tetragonal zinc silicate (Zn$_2$SiO$_4$) [I$\bar{4}$2d] by LDA -> calculated width of the largest electronic gap close to E$_F$ 2.857 eV, calculated HOMO-LUMO energy gap ΔE$_{HL}$ 2.857 eV; vs expt.: Zn2SiO4 (willemite, R-3): band gap = 5.4 eV
RbBeTiSe3 [P21/m] by r2SCAN+rVV10 -> Ti-3d N(E$_F$) per eV per Ti atom 0.82, Se-4p N(E$_F$) per eV per Se atom 0.044
KLi2SiF8 [P-1] by r²SCAN -> nearest-neighbour bond length d(Si–F) 1.69 Å, nearest-neighbour bond length d(Li–F) 1.90 Å, nearest-neighbour bond length d(K–F) 2.66 Å
Fe2Al9Si4O24 [C2/m] by r2SCAN+U -> bulk modulus B$_0$ 197 GPa